ScCuO3 [No. 161] / r²SCAN+U / ΔE_f: -2.17 eV atom⁻¹
ZnPb6STe6 [No. 160] / MACE-MPA-0 (machine-learned potential) / ΔE_f: -0.39 eV atom⁻¹
Mn3V17Si12 [No. 38] / r2SCAN meta-GGA / ΔE_f: -0.58 eV atom⁻¹
Ba2TiO4 [P21/c] / HSE06 hybrid DFT / ΔE_f: -3.12 eV atom⁻¹; vs experimental value: formation enthalpy -2243 kJ/mol (298 K)
MnIF2 [No. 12] / r²SCAN+U+rVV10 / ΔE_f: -2.05 eV atom⁻¹
Mg2Rh3Ga5 [C2/c] / r2SCAN meta-GGA / ΔE_f: -0.52 eV atom⁻¹
Pa2Rb2O5F2 [No. 139] / r2SCAN meta-GGA / ΔE_f: -3.48 eV atom⁻¹
GeSi [No. 166] / r2SCAN meta-GGA / ΔE_f: 0.01 eV atom⁻¹
GaZn2Rh6Hf3 [No. 71] / r2SCAN meta-GGA / ΔE_f: -0.92 eV atom⁻¹
SnAgPr [No. 186] / r2SCAN meta-GGA / ΔE_f: -0.69 eV atom⁻¹
AlScTe3 [No. 44], 1 + 1 superlattice / SevenNet-0 (machine-learned potential) / ΔE_f: -0.74 eV atom⁻¹
La6O5N [No. 12] / r2SCAN meta-GGA / ΔE_f: -2.84 eV atom⁻¹
IrLaCa2Sr [No. 123] / MS-B86bl / ΔE_f: -0.22 eV atom⁻¹
Ac2Ag2In [Cmmm] / r2SCAN meta-GGA / ΔE_f: -0.42 eV atom⁻¹
InNb2B3 [No. 63] / r2SCAN meta-GGA / ΔE_f: -0.59 eV atom⁻¹
Ti2ZrO [No. 65] / DFT (PBEsol) / ΔE_f: -1.52 eV atom⁻¹
ZnRh5V4 [No. 123] / r2SCAN meta-GGA / ΔE_f: -0.43 eV atom⁻¹
V3SiB4 [No. 47] / r2SCAN meta-GGA / ΔE_f: -0.68 eV atom⁻¹
Mg3Ba [No. 194] / PET-OMAD-S (machine-learned potential) / ΔE_f: 0.00 eV atom⁻¹
SnInCo2Fe8 [No. 139] / r²SCAN+rVV10 (remark: doubtful: it includes the strain energy of another functional's geometry) / ΔE_f: 0.07 eV atom⁻¹
HgBi2S4 [No. 12] / r²SCAN+D4 / ΔE_f: -0.35 eV atom⁻¹
Ca4Ge3O10 [Cmce] / r²SCANh / ΔE_f: -2.50 eV atom⁻¹
Fe10Er9Ge10 [No. 71] / r2SCAN meta-GGA / ΔE_f: -0.57 eV atom⁻¹
CaPbSnSe3 [P3m1] / r²SCAN+rVV10 / ΔE_f: -1.12 eV atom⁻¹